Computed values

Q: What does r2SCAN+U give for BiMgMn2O6 [R3]?
A: The net moment per formula unit is 7.0 μB.

Q: What does r2SCAN meta-GGA give for Te$_{3}$O$_{8}$ [C2]?
A: The net moment per formula unit is 0.00 μB.